First-principles data

Q: What does r²SCAN+rVV10 give for VS2 in P-6m2?
A: The net magnetisation is 0.00 μB per formula unit.

Task: estimate the r²SCAN+rVV10 result for orthorhombic CuLuSrTe3 in Cmcm.
Answer: net magnetisation 0.00 μB per formula unit